Ba6 Mg1 O8 Zn1 (space group R32) / HISS+SOC / volume of the conventional unit cell (hexagonal axes): 888.1 Å³ / number of atoms in the cell: 48
Co2 Ge6 Pt1 (space group Immm) / PBEsol / volume of the conventional unit cell: 282.5 Å³ / number of atoms in the cell: 18
Al1 In1 O3 (space group Imma) / r2SCAN+rVV10 / volume of the conventional unit cell (20 atoms): 197.5 Å³
Ba1 In2 O4 (space group P2_1/m) / rSCAN / volume of the conventional unit cell: 220.0 Å³ / number of formula units Z: 2
Ga2 Ni6 Zn1 (space group C2/m) / r2SCAN / volume of the conventional unit cell (18 atoms): 205.3 Å³
Cd4 Se3 Te1 (space group Pm) / revTPSS / volume of the conventional unit cell: 245.0 Å³ / number of formula units Z: 1
Cr1 Hg1 O6 Se1 (space group C2) / r2SCAN / volume of the conventional unit cell: 209.3 Å³ / number of formula units Z: 2
Zr3AlSe (space group Cmcm) / HSE06 / volume of the conventional unit cell (20 atoms): 425.4 Å³ / volume per atom: 21.27 Å³
Ac4Bi3Po (space group Pm-3m) / r2SCAN+rVV10 / volume of the conventional unit cell (Z = 1): 321.4 Å³
Pt4HfSi3 (space group Pm) / PBEsol / volume of the conventional unit cell (8 atoms): 128.2 Å³ / volume per atom: 16.03 Å³
Sc2In (space group P63/mmc) / PET-OMAD-S (machine-learned potential) / volume of the conventional unit cell: 133.7 Å³ / number of atoms in the cell: 6
C4 Hf5 O1 (space group R-3m) / r2SCAN / volume of the conventional unit cell (hexagonal axes): 372.4 Å³ / number of formula units Z: 3
Na3 O6 Sr2 V1 (space group Fddd) / PBE+U / volume of the conventional unit cell: 1348 Å³ / number of atoms in the cell: 96 / volume per atom: 14.04 Å³
Nb1 P2 Ta1 (space group Imm2) / WC / volume of the conventional unit cell: 124.8 Å³ / number of formula units Z: 2 / volume per atom: 15.60 Å³
O1 Ti4 (space group Cmce) / PBEsol / volume of the conventional unit cell (Z = 4): 280.0 Å³
Sr2VO3Br (space group Pmmn) / r2SCAN+U+rVV10 / volume of the conventional unit cell: 233.4 Å³ / number of formula units Z: 2 / volume per atom: 16.67 Å³
Al1 As5 In4 (space group R3m) / PBEsol / volume of the conventional unit cell (hexagonal axes): 813.5 Å³ / number of formula units Z: 3
GaAlN2 (space group R-3m) / PBEsol / volume of the conventional unit cell (hexagonal axes): 212.6 Å³ / number of formula units Z: 6
Mo1 Pt2 Si3 (space group Pmc2_1) / PET-OMAD-S (machine-learned potential) / volume of the conventional unit cell: 174.4 Å³ / number of formula units Z: 2
BeC2 (space group P42/mnm) / r2SCAN+rVV10 / volume of the conventional unit cell: 57.58 Å³ / number of formula units Z: 2 / volume per atom: 9.597 Å³
Hf3 N8 Ti5 (space group P-4m2) / PBE / volume of the conventional unit cell: 167.9 Å³ / number of formula units Z: 1 / volume per atom: 10.49 Å³
TiP (space group R3m) / r2SCAN / volume of the conventional unit cell (hexagonal axes): 186.2 Å³ / number of formula units Z: 6 / volume per atom: 15.51 Å³
C7H7NO2S4 (space group P21/c) / HSE06+D3 / volume of the conventional unit cell: 1024 Å³ / number of atoms in the cell: 84 / volume per atom: 12.19 Å³
Li3LaTi2Nb2O12 (space group R3) / HSE06 / volume of the conventional unit cell (hexagonal axes, 120 atoms): 1291 Å³